According to r2SCAN+rVV10, SnPd₅Se₂ [I4/mmm, No. 139] has a volume of the conventional unit cell of 288.0 Å³ and a number of atoms in the cell of 16.
According to PBE+U, Ag2NiMo2O8 [P-1] has a volume of the conventional unit cell of 185.9 Å³ and a number of formula units Z of 1.
According to MACE-MPA-0 (machine-learned potential), LiPrS2 [R-3m] has a unit cell volume (hexagonal axes, 12 atoms) of 270.7 Å³.
According to r2SCAN, MnFe3B2 [Fmm2] has a conventional cell volume (Z = 4) of 224.2 Å³.